Simulation summary

crystal	space group	method	result
TaRu3	I4/mmm	TPSS	unit-cell volume (8 atoms) 117.1 Å³
bixbyite-type thallium sesquioxide	-	r²SCAN+rVV10	volume of the unit cell (80 atoms) 1179 Å³
Pb5SnSi2	I-4	rev-vdW-DF2	unit cell volume 573.8 Å³; number of atoms in the cell 16; volume per atom 35.86 Å³
PtAu2Zn4	Cmmm	r²SCAN	cell volume V (Z = 2) 227.8 Å³
AlNiTiLi	F-43m	GGA-PBE	volume of the unit cell 209.6 Å³; number of atoms in the cell 16; volume per atom 13.10 Å³
Ta3Sr4NaO12	Im-3m	MACE-MPA-0 (machine-learned potential)	conventional cell volume 554.5 Å³; number of formula units Z 2
In2Sc2BN5	R3m	PET-OMAD-S (machine-learned potential)	volume of the conventional unit cell (hexagonal axes, 30 atoms) 317.4 Å³
WTaLiO6	R3	r²SCAN	cell volume V (hexagonal axes) 312.1 Å³; number of formula units Z 3